As$_{7}$Mo$_{3}$ (Im$\bar{3}$m) by r²SCAN => mean atomic volume 18 Å3/atom
SbSc$_{2}$Se (Pmmn) by PBEsol+SOC => maximum phonon energy 34 meV
H$_{6}$K$_{2}$Zr (Ama2) by r²SCAN => Zr–H nearest-neighbor distance 1.94 angstrom, shortest H–H distance 2.12 angstrom, K–H nearest-neighbor distance 2.60 angstrom
Bi$_{2}$Ca$_{5}$Ge (Pnma) by r2SCAN+rVV10 shifted to the HSE06 gap => calculated absorption onset energy minus bandgap 0.37 eV, direct absorption onset at α = 10 μm⁻¹ 1.51 eV, α at 589 nm (direct transitions only) 33 per μm, maximum theoretical PV efficiency for a 0.5-micrometer-thick absorber (direct absorption only) 14.8 %
Hg2ZnS3 (Cmc21), electrons by HSE06+SOC => peak relaxation-time-normalized power factor at 300 K 1.4 ×10¹⁰ W/(m K² s), peak relaxation-time-normalized power factor at 600 K 3.7 ×10¹⁰ W/(m K² s), peak relaxation-time-normalized power factor at 900 K 6.7 ×10¹⁰ W/(m K² s)
anorpiment (As$_{2}$S$_{3}$) (P$\bar{1}$) by r2SCAN+rVV10 => conduction-band effective mass at 11° from the c axis 0.51 mₑ, electron effective mass at 34° from the normal to the bc plane 1.3 mₑ, effective mass of electrons (38° from the normal to the a–c plane) 2.4 mₑ
B$_{2}$Ir$_{3}$Tb (P6/mmm) by r²SCAN => interband imaginary permittivity ε″ at 0.5 eV 50, interband imaginary permittivity ε″ at 0.75 eV 43, interband imaginary permittivity ε″ at 1 eV 24, interband imaginary permittivity ε″ at 1.25 eV 21, interband imaginary permittivity ε″ at 1.5 eV 20, interband imaginary permittivity ε″ at 2 eV 19
Ba$_{6}$N$_{12}$TaTi$_{4}$Zr (P2$_{1}$/m) by r²SCAN => formation energy from the elements -1.5 eV per atom
LiMgS$_{3}$Tm (Imm2), temperature: 300 by Boltzmann equation in r2SCAN+rVV10 => isotropically averaged lattice contribution to the thermal conductivity at 300 K (vdW-corrected r2SCAN) 3.8 W/m·K, lattice thermal conductivity along the least conductive direction at 300 K (BTE, r2SCAN) 2.13 W/m·K, ratio of maximum to minimum directional lattice thermal conductivity at 300 K from the Boltzmann transport equation with the r2SCAN functional 2.19, average phonon linewidth-to-frequency ratio at 300 K from the Boltzmann transport equation with r2SCAN 4.33 %, fractional contribution of intermode tunnelling to κ$_{ph}$ at T = 300 K from the phonon Boltzmann equation in r2SCAN 6.32 %
HfPtSe$_{6}$Sn (Cm) by GW (G0W0@HSE06) => calculated minimum direct band gap 1.874 eV
Ba$_{3}$Bi$_{2}$F$_{12}$ (P1) by r²SCAN => formation energy from the elements -3.4 eV per atom
Ba(SCN)Cl·H2O (Pnma) by r2SCAN+rVV10 => calculated direct band gap 5.37 eV
CoLi$_{6}$O$_{4}$ (P4$_{2}$/nmc) by r2SCAN+U shifted to the HSE06 gap => direct absorption onset at α = 1 μm⁻¹ 4.60 eV, calculated absorption onset energy minus bandgap 0.22 eV, direct absorption onset at α = 10 μm⁻¹ 4.72 eV, α at 589 nm (direct transitions only) 0.00 per μm, maximum theoretical PV efficiency for a 0.5-micrometer-thick absorber (direct absorption only) 0.0 %
TlCuZrTe2S (Cmcm) by r2SCAN+rVV10 => 450 nm reflectance 39 %, 550 nm reflectance 41 %, 633 nm reflectance 42 %, 650 nm reflectance 42 %
Sb$_{2}$SrZn (P4/nmm), recoil-free γ-ray resonance absorption by antimony-121 by r2SCAN+rVV10 => ⟨δ⟩ relative to InSb -0.23 mm/s
Cu5Sc5O13 (P1) by r2SCAN shifted to the HSE06 gap => calculated absorption onset energy minus bandgap 0.08 eV, direct absorption onset at α = 10 μm⁻¹ 0.95 eV, α at 589 nm (direct transitions only) 15 per μm, maximum theoretical PV efficiency for a 0.5-micrometer-thick absorber (direct absorption only) 25.2 %